First-principles data

With DFT (r2SCAN), we obtain for rhombohedral Rb$_{6}$GeBr$_{8}$ [R$\bar{3}$] an E$_{g}$ (r2SCAN, no SOC) of 4.00 eV.
Calculations on orthorhombic RbSrRhF$_{6}$ [Imma] with DFT (r2SCAN) yield an E$_{g}$ (r2SCAN, no SOC) of 1.50 eV.
With DFT (r2SCAN), we obtain for tetragonal C$_{33}$H$_{20}$ [I$\bar{4}$] an E$_{g}$ (r2SCAN, no SOC) of 3.50 eV.
Calculations on triclinic C$_{19}$H$_{13}$BrOS [P$\bar{1}$] with DFT (r2SCAN) yield an E$_{g}$ (r2SCAN, no SOC) of 2.57 eV.
With DFT (r2SCAN), we obtain for CsMgInCl6 [P312] an E$_{g}$ (r2SCAN, no SOC) of 4.59 eV.
With DFT (r2SCAN), we obtain for cubic ZrIrZnAl [F$\bar{4}$3m] an E$_{g}$ (r2SCAN, no SOC) of 0.12 eV.
Calculations on C8H20AlN3 [P-1] with DFT (r2SCAN) yield an E$_{g}$ (r2SCAN, no SOC) of 4.57 eV.
Calculations on cubic Ba$_{2}$PbUO$_{6}$ [Fm$\bar{3}$m] with DFT (r2SCAN) yield an E$_{g}$ (r2SCAN, no SOC) of 1.21 eV.
Calculations on hexagonal BaZnBe$_{2}$O$_{4}$ [P$\bar{6}$2c] with DFT (r2SCAN) yield an E$_{g}$ (r2SCAN, no SOC) of 3.27 eV.
Calculations on FrTlBr2 [R-3m] with DFT (r2SCAN) yield an E$_{g}$ (r2SCAN, no SOC) of 3.40 eV.
With DFT (r2SCAN), we obtain for Na3SF [Pnma] an E$_{g}$ (r2SCAN, no SOC) of 3.23 eV.
Calculations on orthorhombic Ba$_{2}$MgSb$_{2}$ [Ibam] with DFT (r2SCAN) yield an E$_{g}$ (r2SCAN, no SOC) of 0.94 eV.
With DFT (r2SCAN), we obtain for triclinic CsHPO$_{3}$F (cesium hydrogen monofluorophosphate) [P$\bar{1}$] an E$_{g}$ (r2SCAN, no SOC) of 6.10 eV.
Calculations on monoclinic Sr$_{3}$Sc$_{2}$MoO$_{9}$ [C2/m] with DFT (r2SCAN) yield an E$_{g}$ (r2SCAN, no SOC) of 2.23 eV.
With DFT (r2SCAN), we obtain for orthorhombic ZnInON [Pmc2$_{1}$] an E$_{g}$ (r2SCAN, no SOC) of 0.20 eV.
Calculations on rhombohedral LuSF [R$\bar{3}$m] with DFT (r2SCAN) yield an E$_{g}$ (r2SCAN, no SOC) of 2.72 eV.